Calculated properties

Formula	Symmetry	Functional	Remark	ΔH_mix relative to ScOI (C2/m) and ScOBr (C2/m) [meV/atom]
Sc2O2IBr	C2/m	LDA	doubtful: it includes the strain energy of another functional's geometry	14.56